Simulation summary

When Sc6CuP2 (P-62m) is calculated with HSE06 hybrid DFT, the E_f is -0.79 eV per atom.

When CrSbSe3 (P21/m) is calculated with r2SCAN+rVV10, the single-crystal elastic constant C44 is 8.1 GPa, the single-crystal elastic constant C55 is 11.9 GPa, the single-crystal elastic constant C66 is 32.8 GPa, the single-crystal elastic constant C15 is -0.1 GPa, the single-crystal elastic constant C25 is 1.2 GPa and the single-crystal elastic constant C35 is 0.3 GPa.

When an yttrium dihydride (111)/Cu2CdSiS4(010) junction is calculated with r2SCAN+rVV10 (remark: this method failed a lab check: work of separation), the work of separation is 1.03 J m-2.

We ran r2SCAN+rVV10 on C4H4ClN3 (P21/c) and found that its energy above hull (E_hull) is 341 meV atom⁻¹, its cohesive energy Ec is 4.68 eV per atom and its ρ_calc is 1.74 g/cm³.

We ran r2SCAN + SOC on C9H6CrO3 (P21/m) and found that its band gap Eg including spin-orbit coupling (r2SCAN) is 3.34 eV.

We ran HSE06 hybrid DFT on CrVSe3 (R-3) and found that its computed E_gap is 0.51 eV.

When SrFeTeO6 (C2) is calculated with r2SCAN meta-GGA, the energy above hull (E_hull) is 0.0 meV atom⁻¹, the cohesive energy Ec is 4.66 eV per atom, the ρ_calc is 4.96 g/cm³ and the formation energy with SOC is -1.790 eV per atom.

When GaS on MoSeTe is calculated with HSE06 with r2SCAN's spin-orbit shift, the computed energy gap of MoSeTe is 1.59 eV and the computed energy gap of GaS is 3.30 eV.

We ran r2SCAN+U on Ca2Fe3O8 (P-1) and found that its single-crystal elastic constant C24 is -1.1 GPa, its single-crystal elastic constant C25 is 11.9 GPa, its single-crystal elastic constant C26 is 14.0 GPa, its single-crystal elastic constant C34 is -1.9 GPa, its single-crystal elastic constant C35 is -3.9 GPa and its single-crystal elastic constant C36 is 2.1 GPa.

We ran r2SCAN meta-GGA on NbMoSi (P-62m) and found that its free-carrier plasma energy without interband screening is 2.33 eV, its smallest principal value of unscreened ħω_p is 1.88 eV, its lowest plasmon energy is 21.87 eV, its absorptance averaged over the solar spectrum in the opaque limit is 43 %, its visible transmittance T_vis at a film thickness of 10 nm is 13 % and its width of the energy range where the principal components of Re ε differ in sign is 0.00 eV.

When TaNb3V2Se16S2 (Pm) (double counting: fixed, bands: pbesol, kelvin: 400) is calculated with PBEsol+DMFT at 400 K with a fixed double counting, the DMFT magnetic-ion character of the band-edge states (lesser of the two edge values, 0 if there is no gap or a broad band defines it) is 0.00 %.

When NiSnGe (F-43m) is calculated with r2SCAN meta-GGA, the N(EF) is 0.35 per eV per atom.

We ran r2SCAN meta-GGA on Y2AuSn (Amm2) and found that its R(450 nm) is 40 %, its R(550 nm) is 49 %, its R(633 nm) is 52 % and its R(650 nm) is 52 %.

When the (010) surface of BaAg2Te2 (Pnma) (4.6 Å film) is calculated with r2SCAN meta-GGA, the conduction band minimum below the vacuum level is 2.85 eV.

When tetradymite (Bi2Te2S) (strained +2.25% in shear between [1-100] and [0001]) is calculated with rVV10 (remark: without LO-TO splitting), the highest Γ-point phonon frequency is 184 cm⁻¹.

When AuIn2 (Fm-3m) is calculated with r2SCAN meta-GGA, the lowest ω_opt(Γ) (< 0 if imaginary) is 115.9 cm⁻¹, the electron-phonon coupling strength λ is 0.406 and the electron mean free path (EMFP) at room temperature is 15.44 nm.

When CmPtP (P-6m2) is calculated with r2SCAN meta-GGA, the formation energy with SOC is -1.368 eV per atom and the density of states at the Fermi energy including spin-orbit interaction is 0.29 per eV per atom.

We ran WC on GaB2P3 (P3m1) (-0.8% (0001) biaxial strain) and found that its computed E_gap is 0.00 eV.

When a S-site vacancy (V_{S}) in bulk Janus 3R-MoSeS is calculated with r2SCAN+rVV10 with HSE06 band edges, the acceptor ionization energy (−1/0) is 0.88 eV, the (−1/0) defect level below the bottom of the conduction band is 0.49 eV, the (−2/−1) defect level above the top of the valence band is 1.31 eV and the (−2/−1) defect level below the bottom of the conduction band is 0.06 eV.

We ran r2SCAN+rVV10 on the rhenium(0001)/hafnium diselenide monolayer junction and found that its rigid work of separation is 1.230 J m-2, its interlayer distance is 2.473 Å and its contact work function is 5.035 eV.

When Cs2KIn3F12 (R-3m) is calculated with r2SCAN meta-GGA, the band gap Eg neglecting spin-orbit coupling (r2SCAN) is 5.48 eV.

We ran r2SCAN meta-GGA on Y4Au2Zn (R-3m) and found that its minimum Y–Au interatomic distance is 3.03 Å and its minimum Y–Zn interatomic distance is 3.08 Å.

We ran r2SCAN+rVV10 on RbPuBr6 (C2/m) and found that its net magnetization is 0.00 μB per atom.

When Ca2MgPt2Sn3 (Cm) is calculated with r2SCAN meta-GGA, the N(EF) is 0.37 per eV per atom.

We ran r2SCAN meta-GGA on Y2HfAs3 (P-3m1) and found that its elastic shear modulus is 65.8 GPa, its elastic modulus is 161 GPa, its transverse contraction ratio is 0.22, its ρ_calc is 7.08 g/cm³, its hydrostatic bulk modulus is 97.7 GPa and its A^U is 0.67.

When the Sc4ZrRh5 (110) surface (P4/mmm) (4.5 Å thick layer) is calculated with PET-OMat-S (machine-learned potential), the E_surf is 1.42 J m-2.

When Y4Si5Ge3 (C2) is calculated with DFT-LDA, the average DOS within approximately ±0.4 eV of the Fermi level is 0.380 states/eV per atom.

We ran DFT (PBEsol) on KAlC2O6 (R-3) and found that its lowest ω_opt(Γ) (< 0 if imaginary) is 123.0 cm⁻¹, its orientationally averaged electronic relative permittivity εr,∞ is 2.603, its orientationally averaged refractive index in the long-wavelength limit is 1.613 and its ne − no is -0.192.

When amorphous Hf89Al11 oxynitride with 7% N is calculated with r2SCAN meta-GGA (remark: a learned potential made the glass), the static dielectric constant is 19.6.

We ran r2SCAN+rVV10 on Cs2ReIBr5 (I4mm) and found that its energy above hull (E_hull) is 7 meV atom⁻¹, its cohesive energy Ec is 3.25 eV per atom, its ρ_calc is 5.16 g/cm³ and its formation energy with SOC is -1.195 eV per atom.

When the InGaAs (In fraction 0.375)–InGaP (In fraction 0.5) heterointerface grown on In0.125Al0.875As(001) is calculated with HSE06 + SOC, the electron barrier from In0.375Ga0.625As into In0.5Ga0.5P is 0.508 eV, the hole barrier from In0.375Ga0.625As into In0.5Ga0.5P is 0.511 eV, the computed energy gap of In0.375Ga0.625As is 0.788 eV and the computed energy gap of In0.5Ga0.5P is 1.81 eV.

We ran r2SCAN meta-GGA on Sc3Ag4Ge2Si2 (Immm) and found that its free-carrier plasma energy without interband screening is 2.90 eV, its smallest principal value of unscreened ħω_p is 1.96 eV, its lowest plasmon energy is 14.48 eV, its absorptance averaged over the solar spectrum in the opaque limit is 49 %, its visible transmittance T_vis at a film thickness of 10 nm is 21 % and its width of the energy range where the principal components of Re ε differ in sign is 0.00 eV.